At the GFN1-xTB (tight binding) level, Pb3CdTe2Se2 (No. 8) (1 + 1 superlattice) shows a Debye temperature from elastic constants of 198.0 K.
According to PBEsol, BaPbSe2 (barium lead selenide) (No. 123) has a Debye temperature from elastic constants of 194.9 K.